Computed values

Formula, Symmetry, Method, Remark, Result
ScPtAs, "F-43m, cubic", TM, -, volume of the conventional unit cell 227.8 Å³; number of atoms in the cell 12
Be2SrAs2, "P-3m1, trigonal", PBEsol, -, volume of the unit cell (Z = 1) 93.11 Å³; volume per atom 18.62 Å³
Mn2Ga2Ge, P-3m1, r2SCAN, doubtful, unit-cell volume (Z = 1) 76.25 Å³
NbW6Al, "P4/mmm, tetragonal", CHGNet 0.3.0 (machine-learned potential), -, unit-cell volume 129.8 Å³; number of atoms in the cell 8
NaCNS, Pnma, PBEsol, -, unit cell volume (Z = 4) 300.9 Å³
ordered SnS0.5Se0.5, "P4/mmm, tetragonal", revTPSS, -, unit-cell volume (4 atoms) 102.6 Å³
Sr3FeCu2O6, "C2/m, monoclinic", HSE12s, doubtful, unit-cell volume (Z = 2) 320.0 Å³; volume per atom 13.33 Å³
CaGa2Po4, "I422, tetragonal", PET-MAD-S 1.6 (machine-learned potential), -, cell volume (Z = 2) 472.6 Å³